| crystal | symmetry | functional | result |
|---|---|---|---|
| CaAuGa3 | I4mm, no. 107 | DFT (r2SCAN) | states at the Fermi level per eV per atom of its element (Ca 3d) 0.26; states at the Fermi level per eV per atom of its element (Au 5d) 0.086; states at the Fermi level per eV per atom of its element (Ga 4s) 0.056; states at the Fermi level per eV per atom of its element (Ga 4p) 0.33 |
| Sc3ZrPt4 | I4/mmm, no. 139 | DFT (r2SCAN) | states at the Fermi level per eV per atom of its element (Sc 3d) 0.64; states at the Fermi level per eV per atom of its element (Zr 4d) 1.08; states at the Fermi level per eV per atom of its element (Pt 5d) 0.29 |
| Zr2Al | Cmcm | DFT (r2SCAN) | states at the Fermi level per eV per atom of its element (Zr 4d) 1.00; states at the Fermi level per eV per atom of its element (Al 3p) 0.29 |
| Ag4Zn4Ga | I4/mmm, no. 139 | DFT (r2SCAN) | states at the Fermi level per eV per atom of its element (Ag 4d) 0.040; states at the Fermi level per eV per atom of its element (Zn 3d) 0.005; states at the Fermi level per eV per atom of its element (Ga 4s) 0.15; states at the Fermi level per eV per atom of its element (Ga 4p) 0.36 |